* CeCs2I3Br3 [P1]: HSE06 (remark: doubtful: this method may have relaxed the cell to another structure than the given one) unit-cell volume 414.0 Å³, number of formula units Z 1, volume per atom 46.00 Å³
* Al2Zr3O [P4132]: PBEsol unit-cell volume (Z = 4) 390.6 Å³
* Pd9Ca2As3 [C2/c]: revTPSS unit-cell volume (56 atoms) 919.0 Å³
* ordered Sn0.5Ge0.5S0.5Te0.5 [Cm]: PBEsol unit-cell volume 399.7 Å³, number of atoms in the cell 16, volume per atom 24.98 Å³
* MgYAl [P-62m]: PET-OMAD-S (machine-learned potential) unit-cell volume 208.1 Å³, number of atoms in the cell 9
* GaPd5P [P4/mmm]: MACE-MPA-0 (machine-learned potential) unit-cell volume (Z = 1) 106.1 Å³
* ThRhP [P-3m1]: r²SCAN unit-cell volume (6 atoms) 118.2 Å³, volume per atom 19.70 Å³
* Mg3BeSe4 [P-43m]: PBEsol unit-cell volume 188.5 Å³, number of formula units Z 1
* Tm6Ba4O13 [Iba2]: r²SCAN unit-cell volume 1535 Å³, number of atoms in the cell 92
* La2Mo2C3 [C2/m]: WC unit-cell volume 238.5 Å³, number of atoms in the cell 14
* Hg3RuEu10 [P63/mmc]: PBE+U unit-cell volume 987.3 Å³, number of formula units Z 2, volume per atom 35.26 Å³
* BaCuMgTe3 [Cmcm]: r²SCAN+rVV10 unit-cell volume (Z = 4) 693.8 Å³, volume per atom 28.91 Å³